Computed values

B1 indium mononitride by LAK (remark: doubtful: the cell isn't fully relaxed) => conventional cell volume (8 atoms) 103.3 Å³